Simulation summary

[r2SCAN] Cr3Rh5 (Cmmm, #65): convex hull distance ΔE_hull = 7 meV per atom, atomization energy per atom = 4.85 eV per atom, total density of states (TDOS) at EF = 0.88 per eV per atom, bare electronic specific heat coefficient γ = 16.48 mJ/(mol K²), density = 10.24 g cm⁻³
[r2SCAN] Y2MgPd4Ge3 (P-4m2, #115): convex hull distance ΔE_hull = 63 meV per atom, atomization energy per atom = 4.62 eV per atom, total density of states (TDOS) at EF = 0.51 per eV per atom, bare electronic specific heat coefficient γ = 12.0 mJ/(mol K²), density = 7.57 g cm⁻³
[r2SCAN+rVV10] As3Se4 (R-3m, #166): convex hull distance ΔE_hull = 133 meV per atom, atomization energy per atom = 2.85 eV per atom, total density of states (TDOS) at EF = 0.44 per eV per atom, bare electronic specific heat coefficient γ = 7.28 mJ/(mol K²), density = 5.65 g cm⁻³
[r2SCAN] KTl3(CO3)4 (R32, #155): convex hull distance ΔE_hull = 88 meV per atom, atomization energy per atom = 4.83 eV per atom, total density of states (TDOS) at EF = 0.22 per eV per atom, bare electronic specific heat coefficient γ = 10.4 mJ/(mol K²), density = 5.32 g cm⁻³, DFT+SOC formation energy = -1.225 eV per atom